crystal; space group; system; method; result
β-MoSi2; P6222; Al on Si's site; DD-RSH-CAM; "(0/-1) CTL above the VBM 0.00 eV; (0/-1) CTL below the CBM 0.37 eV"
PuYRbCl6; P-31c, no. 163; -; r2SCAN+rVV10; "theoretical min. direct gap 0.70 eV; theoretical fundamental gap including spin–orbit effects 0.44 eV"